{"formula": "In5Ag", "sg": "P4/mmm", "xc": "r2SCAN meta-GGA", "mean Bader basin volume (Ag) [Å³]": 20.8, "mean Bader basin volume (In) [Å³]": 25.0}
{"formula": "Re2SeS3", "sg": "P-1", "xc": "r2SCAN+rVV10", "mean electron mass [m_e]": 0.71}
{"formula": "NpHg2O4", "sg": "P-1", "xc": "Boltzmann equation in r2SCAN+rVV10", "remark": "without scattering by spins", "ratio of the best direction's lattice thermal conductivity to the worst's at 300 K by the Boltzmann equation in r2SCAN": 5.04, "lattice thermal conductivity in its worst direction at 300 K by the Boltzmann equation in r2SCAN [W/(m K)]": 0.97, "mean lattice thermal conductivity in r2SCAN with dispersion forces at 300 K [W/(m K)]": 2.81}
{"formula": "WBa2O5", "sg": "Pnma", "case": "electron carriers", "xc": "HSE06+SOC", "highest power factor over relaxation time (300 K) [×10¹⁰ W/(m K² s)]": 17, "highest power factor over relaxation time (600 K) [×10¹⁰ W/(m K² s)]": 25, "highest power factor over relaxation time (900 K) [×10¹⁰ W/(m K² s)]": 28}
{"formula": "La3SbO7", "sg": "Cmcm", "xc": "r2SCAN meta-GGA", "field gradient Vzz (Sb) [×10²¹ V/m²]": 13.3, "field gradient's asymmetry (Sb)": 0.29, "quadrupole coupling size (Sb) [MHz]": 175, "highest NQR line (Sb) [MHz]": 51.5}
{"formula": "Am4CmN5", "sg": "I4/m", "xc": "HSE06 hybrid DFT", "computed gap of one spin [eV]": 1.94}
{"formula": "GaPdSrBa", "sg": "R3m", "case": "at 2 GPa", "xc": "r2SCAN meta-GGA", "lattice constant a [Å]": 4.402, "lattice constant c [Å]": 24.01, "density [g/cm³]": 4.958, "mean distance to the nearest neighbour [Å]": 2.918, "shortest distance from Ga to its first shell of neighbours [Å]": 2.542, "longest distance from Ga to its first shell of neighbours [Å]": 2.542}
{"formula": "BiRb2SbO4", "sg": "C2", "case": "+1.5% uniaxial strain along [100]", "xc": "vdW-DF-cx", "remark": "doubtful: it relaxed to a cell whose proportions differ from the given one's by over 8%", "energy relative to the unstrained cell [meV/atom]": 0.642, "uniaxial stress, positive in tension [GPa]": 0.660}
{"formula": "SnNi3Sb5", "sg": "P2/m", "case": "121Sb Mössbauer effect", "xc": "r2SCAN meta-GGA", "mean isomer shift against InSb [mm/s]": -0.76}
{"formula": "crystalline Ti3AlN4/a-Al2O3 gate stack, interfacial oxygen 7 nm⁻²", "xc": "r2SCAN meta-GGA", "remark": "a learned potential made the glass", "work function of the parted electrode [eV]": 5.990}
{"formula": "Mg6CoRu3", "sg": "R32", "xc": "r2SCAN meta-GGA", "energy of formation [eV/atom]": 0.0}
{"formula": "Cu4Pt5", "sg": "I4/mmm", "xc": "HSE06 hybrid DFT", "volume [Å³/atom]": 14}
{"formula": "Ga3BP3As", "sg": "Amm2", "case": "on the lattice of Ga3BP3Sb", "xc": "r2SCAN meta-GGA", "lowest optical phonon at the zone centre (negative if imaginary) [cm⁻¹]": 90.26}
{"formula": "GdLiNa2I6", "sg": "C2", "xc": "r2SCAN+rVV10", "field gradient Vzz (Li) [×10²¹ V/m²]": -0.012, "field gradient's asymmetry (Li)": 0.54, "quadrupole coupling size (Li) [MHz]": 0.011, "highest NQR line (Li) [MHz]": 0.006, "field gradient Vzz (Gd) [×10²¹ V/m²]": -1.35, "field gradient's asymmetry (Gd)": 0.21}
{"formula": "SrCdO2H2Cl2", "sg": "P3m1", "xc": "r2SCAN+rVV10", "energy above hull [meV/atom]": 34, "cohesive energy [eV/atom]": 3.86, "density [g/cm³]": 3.90}
{"formula": "Sc2Au4ZnAl", "sg": "R-3m", "xc": "r2SCAN meta-GGA", "elastic constant (C11) [GPa]": 149, "elastic constant (C12) [GPa]": 121, "elastic constant (C13) [GPa]": 104, "elastic constant (C33) [GPa]": 165, "elastic constant (C44) [GPa]": 16.2, "elastic constant (C14) [GPa]": -3.1}
{"formula": "MgTe", "sg": "F-43m", "case": "+2% uniaxial strain along [001], other dimensions held", "xc": "DFT-LDA", "energy relative to the unstrained cell [meV/atom]": 1.966, "uniaxial stress, positive in tension [GPa]": 0.947}
{"formula": "SnAg4P10", "sg": "R3m", "case": "electron carriers", "xc": "r2SCAN+SOC", "remark": "The undoped crystal's own electrons and holes change the coefficient by 10 μV/K or more up to 10¹⁹ per cm³ at 300 K, up to 10²⁰ at 600 K and up to 10²⁰ at 900 K, and the second set's often at heavier doping and lower temperature too. Those values, of which some even have their sign reversed, hang on the overlap, and on giving electrons and holes the same relaxation time. r2SCAN can close a real gap. HSE06 gives these bands no gap", "highest power factor over relaxation time (300 K) [×10¹⁰ W/(m K² s)]": 4.8, "highest power factor over relaxation time (600 K) [×10¹⁰ W/(m K² s)]": 15, "highest power factor over relaxation time (900 K) [×10¹⁰ W/(m K² s)]": 26}
{"formula": "UCuTlTe3", "sg": "Cmcm", "xc": "r2SCAN+rVV10", "field gradient Vzz (Tl) [×10²¹ V/m²]": -4.03, "field gradient's asymmetry (Tl)": 0.49, "field gradient Vzz (Cu) [×10²¹ V/m²]": -0.50, "field gradient's asymmetry (Cu)": 0.17, "quadrupole coupling size (Cu) [MHz]": 2.69, "highest NQR line (Cu) [MHz]": 1.35}
{"formula": "CuFeY2", "sg": "Amm2", "xc": "r2SCAN+SOC", "orbital moments (spins along c, Cu) [μB]": 0.006, "orbital moments (spins along b, Cu) [μB]": 0.009}
{"formula": "AuOF", "sg": "R-3", "case": "S on O's site, in equilibrium with the phases into which the crystal would decompose", "xc": "r2SCAN with HSE06 band edges", "formation energy with Fermi level in mid gap [eV]": 4.16}
{"formula": "BeNa2GeCl6", "sg": "R3", "xc": "r2SCAN+rVV10", "energy of formation [eV/atom]": -1.6}
{"formula": "(10-14) BiY2Sb surface", "sg": "R-3m", "case": "slab: large", "xc": "r2SCAN meta-GGA", "adsorption energy of H by r2SCAN [eV]": 0.83, "adsorption energy of CO by r2SCAN [eV]": -0.68, "adsorption energy of H less that of CO by r2SCAN [eV]": 1.51}
{"formula": "Rb2CrF6", "sg": "Fm-3m", "xc": "r2SCAN+U", "elastic constant (C11) [GPa]": 26.2, "elastic constant (C12) [GPa]": 17.9, "elastic constant (C44) [GPa]": 9.6}